Task: estimate the r²SCAN+rVV10 with HSE06 band edges result for a film of La₂SiO₅(101̄) on Gd₂Ti₂O₇(110) (remark: 4f levels left out).
Answer: valence offset (film less substrate) -0.338 eV and conduction offset (film less substrate) 1.41 eV

Q: What does r2SCAN meta-GGA give for Na3LuI6 in R3?
A: The hole mass (harmonic mean over directions) is 0.877 m_e.

Q: What does r2SCAN meta-GGA give for the cesium potassium scandium fluoride Cs₂KSc₃F₁₂ in R3̄m, No. 166?
A: The electron density of states mass is 11 m_e, the effective density of conduction states at 300 K is 9e+20 per cm³, the distance to the next conduction band is 0.00 eV, the hole mass is 18 m_e, the hole density of states mass is 22 m_e and the effective density of valence states at 300 K is 2.6e+21 per cm³.

Q: What does r2SCAN meta-GGA give for a neutral Ni vacancy in La2Ni2Ag in Cmmm?
A: The change of the net moment by a vacancy is 0.00 μB.

Q: What does r2SCAN meta-GGA give for magnesium arsenide in Ia3̄, No. 206 (at T = 600 K)?
A: The median speed (heat carriers) is 2.7 km/s and the median lifetime (heat carriers) is 12 ps.

Task: estimate the r²SCAN with HSE06 band edges result for a Mg substitutional on Y in strontium yttrium aluminum oxide Sr₆Y₂Al₄O₁₅ in C2, No. 5 (growth conditions giving the lowest defect formation energy).
Answer: formation energy with Fermi level at valence band top (charge +1) 0.94 eV, formation energy with Fermi level at valence band top (charge 0) 1.12 eV and formation energy with Fermi level at valence band top (charge -1) 2.44 eV

Q: What does HSE06 hybrid DFT give for an Ag-on-Nb antisite defect in Ag₃NbSe₂S₂ in Cmm2, No. 35 (remark: further charges may be stable)?
A: The transition level below conduction band (+1/0) is 2.11 eV, the transition level above valence band (0/-1) is 0.87 eV, the transition level below conduction band (0/-1) is 1.41 eV, the transition level above valence band (-1/-2) is 2.12 eV and the transition level below conduction band (-1/-2) is 0.16 eV.

Task: estimate the r2SCAN meta-GGA result for intermetallic Hf₆CuSn₂ in P6̄2m, No. 189.
Answer: calculated band gap 0.00 eV

Task: estimate the DD-RSH-CAM result for Sb on Sn's site in Pt2SnS6 in C2/m.
Answer: transition level above valence band (+1/0) 1.51 eV, transition level below conduction band (+1/0) 0.48 eV, transition level above valence band (0/-1) 1.96 eV and transition level below conduction band (0/-1) 0.04 eV

Q: What does r²SCAN+rVV10 give for (S8)3(AsI3) in R3m?
A: The energy above hull is 0.0 meV/atom, the cohesive energy is 2.93 eV/atom, the density is 2.68 g/cm³ and the formation energy with spin-orbit coupling is -0.027 eV/atom.

Task: estimate the r2SCAN meta-GGA result for filled skutterudite BaRu₄P₁₂.
Answer: field gradient's asymmetry (P) 0.84

Task: estimate the r²SCAN with HSE06 band edges result for a F substitutional on O in lithium praseodymium oxide LiPrO₂ in P2₁/c, No. 14 (Wyckoff 4e, fractional coordinates (0.07, 0.63, 0.8), defect formation energy minimized over allowed chemical potentials) (remark: further charges may be stable).
Answer: formation energy with Fermi level at valence band top (charge +1) -3.39 eV

Q: What does r²SCAN+rVV10, against HSE06's band edges give for B on C's site in GeSi3C4 in P63mc?
A: The dopant acceptor level above the valence-band top is 0.54 eV and the defect's deepest level, from the nearer band edge is 0.54 eV.

Q: What does r²SCAN+rVV10 give for the cesium copper niobium telluride Cs₂CuNbTe₄ in Fddd, No. 70?
A: The density is 4.99 g/cm³, the energy above competing phases is -1 meV/atom and the cohesive energy is 3.63 eV/atom.

Task: estimate the r2SCAN meta-GGA result for the zirconium tin antimonide Zr₅Sn₃Sb in P6₃/mcm, No. 193.
Answer: field gradient Vzz (Sn) 7.45 ×10²¹ V/m², field gradient's asymmetry (Sn) 0.85, field gradient Vzz (Sb) 24.4 ×10²¹ V/m², field gradient's asymmetry (Sb) 0.00, quadrupole coupling size (Sb) 320 MHz and highest NQR line (Sb) 96.0 MHz

Task: estimate the Stillinger-Weber (force field) result for wurtzite CdTe in P63mc (+1% biaxial strain in the (11-20) plane).
Answer: lowest optical phonon at the zone centre (negative if imaginary) 47.25 cm⁻¹